DFT results

Task: estimate the PBEsol result for titanium nitride (TiN).
Answer: resistivity ρ at 300 K 14.2 μΩ-cm
As measured, TiN (Fm-3m) has a resistivity of 21.7 μΩ cm (fcc, 293 K).

Q: What does r2SCAN give for BaS (Cmcm)?
A: The calculated bandgap energy is 2.41 eV.
In experiments on BaS (NaCl type, Fm-3m), the band gap is 3.81 eV (single crystal, 2 K, indirect, X conduction band to Γ valence band).

Task: estimate the r2SCAN result for the Na-Ga-Al compound NaGa2Al2 (No. 129).
Answer: cell volume per atom 19.8 Å³ per atom

Task: estimate the r2SCAN result for Li2PtAs2 (P-3m1).
Answer: density ρ 7.14 g/cm3, atomisation energy per atom 3.44 eV/atom and total DOS at the Fermi energy 0.19 per eV per atom

Q: What does phonons alone in PBEsol, at 300 K give for the Li-Re compound LiRe2 (No. 194)?
A: The electron λ_mfp(300 K) is 5.8 nm.

Q: What does PBE give for the Sc-Cu compound Sc2Cu (No. 140)?
A: The density ρ is 4.18 g/cm3, the decomposition energy (negative if stable) is 84 meV per atom, the atomisation energy per atom is 4.05 eV/atom and the total DOS at the Fermi energy is 1.21 per eV per atom.

Q: What does r2SCAN give for lithium neptunium fluoride (LiNpF6) (No. 225) (remark: the magnetic order is undecided)?
A: The maximum atomic magnetic moment μ_max is 1.77 μ_B, the μ_0M is 0.17 T and the energy change from FM to the most stable non-FM ordering is 0.0 meV per magnetic atom.

Q: What does PBE+SOC give for a sheet of SnGe3Se4 (both in-plane lattice constants changed by +0.8%) (remark: doubtful)?
A: The electron affinity (EA) is 3.36 eV.

Q: What does PET-OMAD-S (machine-learned potential) give for aluminum indium antimonide (Al3InSb4) (No. 215)?
A: The formation energy from the elements is -0.10 eV/atom.

Task: estimate the r²SCAN+rVV10 result for LaNd3Ge2S2 (No. 139).
Answer: density ρ 6.17 g/cm3 and total DOS at the Fermi energy 0.185 per eV per atom

Task: estimate the r²SCAN+rVV10 result for barium cadmium bismuth arsenide (BaCdBiAs) (No. 139).
Answer: net magnetization 0.00 μB/atom

Task: estimate the G0W0 from r²SCAN result for lithium chromium vanadium oxide (Li2CrVO4) (No. 12) (start: r²SCAN).
Answer: G0W0 quasiparticle band gap (r2SCAN starting point) 1.41 eV, minimum spin-conserving direct band gap (r2SCAN+G0W0) 1.68 eV, spin splitting of the conduction band edge (r2SCAN+G0W0) 0.78 eV and valence band edge spin splitting (G0W0 on r2SCAN) 1.01 eV

Q: What does PBE give for Cs3KSiS4 (No. 4) (spin-restricted)?
A: The formation energy from the elements is -1.17 eV/atom.

Task: estimate the rVV10 result for a sheet of SnGeSe2 (No. 26) (2L).
Answer: cleavage energy 0.55 J m⁻²

Task: estimate the PBE result for Au4Zn (I4/m).
Answer: density ρ 16.33 g/cm3, atomisation energy per atom 2.75 eV/atom and total DOS at the Fermi energy 0.30 per eV per atom

Task: estimate the PBEsol result for rock-salt TiC (No. 225).
Answer: formation energy from the elements -0.92 eV/atom
As measured, TiC (Fm-3m) has a formation enthalpy of -184.1 kJ/mol (298.15 K, oxygen bomb calorimetry).

Q: What does r2SCAN give for the La-Mg-Pd compound La2MgPd2 (No. 127)?
A: The density ρ is 6.82 g/cm3, the decomposition energy (negative if stable) is -4 meV per atom, the atomisation energy per atom is 4.29 eV/atom and the total DOS at the Fermi energy is 0.66 per eV per atom.

Task: estimate the r²SCAN+rVV10 result for Al2PBr3 (No. 11).
Answer: net magnetization 0.00 μB/atom

Q: What does r2SCAN give for cerium platinum antimonide (CePtSb) (No. 186)?
A: The cell volume per atom is 24.7 Å³ per atom.

Q: What does DD-r²SCANH with spin-orbit coupling give for lithium hafnium nitride (Li2HfN2) (No. 164)?
A: The excess of the smallest direct bandgap over the fundamental bandgap at the DD-r2SCANH level is 0.88 eV.

Q: What does r2SCAN give for Cs3Ag2Ge2Cl9 (No. 8)?
A: The density ρ is 3.69 g/cm3 and the decomposition energy (negative if stable) is 26 meV per atom.

Q: What does r²SCAN+rVV10 give for RbInSi2S6 (I4/mcm)?
A: The formation energy from the elements is -0.91 eV/atom.

Q: What does PBEsol give for the (10-10) face of Sc-Al compound Sc2Al (No. 194) (d_slab = 8.4 Å)?
A: The average nearest-neighbor distance is 2.833 Å, the slab thickness between the outermost nuclei is 7.100 Å and the minimum nearest-neighbour distance is 2.706 Å.

Q: What does PBEsol give for zirconium titanium sulfide (ZrTi3S8) (No. 65)?
A: The calculated bandgap energy is 0.00 eV.